Computed values

We ran optB88-vdW on HfZrPtSe6 (P3m1, No. 156) (+1.12% shear strain between [11-20] and [1-100]) (remark: doubtful: the gap is so narrow that the bands may be crossed or inverted) and found that its theoretical smallest valence-to-conduction band gap at the same k-point is 0.743 eV.